Simulation summary

| Crystal | Symmetry | Case | Functional | Remark | Result |
|---|---|---|---|---|---|
| NiSeO4 (nickel(II) selenate) | C2/c | - | r2SCAN+U | - | T_CW -29 K |
| BeZnGeSiN4 | Pc | (110)-oriented surface | r²SCAN | may be polar | γ_surf 2.10 J/m2 |
| thallium iron plutonium oxide (Tl2FePu3O12) | C2/m | - | r²SCAN | - | electron effective mass for density of states calculations 3.6 m0; N_c at 300 K 1.7e+20 cm^-3; gap to the next-higher conduction band in the same spin channel 0.00 eV; energy offset to the CBM of the other spin channel 0.12 eV; hole effective mass 4.9 m0; hole DOS mass m_dh 5.7 m0 |
| LiSnCl3 | R3c | - | r²SCAN | - | V/N 25.6 Å^3/atom |
| LuYb3O4Cl4 | Pm | - | rev-vdW-DF2 | - | ΔH_mix relative to YbOCl (R-3m) and LuOCl (R-3m) -0.039 meV per atom |
| Sr2CaPd4In3 intermetallic | P-4m2 | - | r²SCAN | - | ε″ (interband, 3 eV) 7.2; ε″ (interband, 5 eV) 4.0 |
| C8H18Cu3N12O6S2 | P-1 | - | r2SCAN+rVV10 shifted to the HSE06 gap | - | refractive index extrapolated to infinite wavelength 1.74; optical permittivity ε_opt 3.01; index of refraction at 589 nm 1.78; static electronic birefringence 0.362; optical anisotropy Δn (589 nm) 0.405; Abbe number 21 |
| Au5Al4 intermetallic | Immm | - | r²SCAN | - | shear modulus 34.3 GPa; Young modulus 94.4 GPa; ν 0.38; mass density 12.2 g cm⁻³; bulk modulus 122 GPa; universal anisotropic index 1.6 |